First-principles data

Calculations on arsenic interstitial migration in β-Ga₂O₃ (q=+5) with HSE06 hybrid DFT (remark: r2SCAN's barrier changed by +0.31 eV from the smaller supercell to the larger, so it may not be converged in the cell's size; In r2SCAN a form with the displaced host atom further from the guest, or the host further rearranged, lies up to 0.4 eV below the lowest compact form) yield a migration barrier (along [0 0 1]) of 1.37 eV.

With r2SCAN meta-GGA, we obtain for oxygen-vacancy-assisted migration of oxygen-site carbon in α-quartz SiO₂ (q=0, unpaired electrons: 2) (remark: The r2SCAN search in the smaller supercell gave a path whose top lies 0.2 eV above this path's highest saddle in that same cell) a migration barrier (in all three dimensions) of 4.34 eV.

Calculations on chlorine interstitial migration in rutile TiO₂ (q=+1) with r2SCAN meta-GGA yield a migration barrier (along [0 0 1]) of 1.00 eV, a upper bound on the migration barrier (within the (1 -1 0) plane) of 1.10 eV and a upper bound on the migration barrier (in all three dimensions) of 1.12 eV.

Calculations on ruthenium interstitial migration in zinc-blende AlAs (q=+2) with HSE06 hybrid DFT (remark: At the highest saddle the closed shell isn't the lowest electronic state; If the spin changes on the way, to 2 unpaired electrons, the barrier in r2SCAN in the smaller cell could be as low as 2.23 eV; If the spin changes on the way, to 4 unpaired electrons, the barrier in r2SCAN could be as low as 2.14 eV; If the spin changes on the way, to 4 unpaired electrons, the barrier in HSE06 could be as low as 2.14 eV) yield a migration barrier (in all three dimensions) of 2.45 eV.

With RPA+ on r2SCAN's orbitals, we obtain for Li migration by the interstitial mechanism in CaF2 (fluorite-type, charge +1) (remark: this method missed its lab check) a migration barrier (in all three dimensions) of 1.25 eV.